DFT results

compound & symmetry & system & functional & remark & charge-state transition level (2+/+) referenced to the VBM [eV] & charge-state transition level (2+/+) under the CBM [eV] & charge-state transition level (+/0) referenced to the VBM [eV] & charge-state transition level (+/0) under the CBM [eV] \\
\hline
Ca2BiGaO6 & P21/c & O vacancy, site 4e at 0.26 0.7 0.05 & r2SCAN with HSE06 band edges & further charges may be stable & 1.85 & 0.89 & 1.98 & 0.76 \\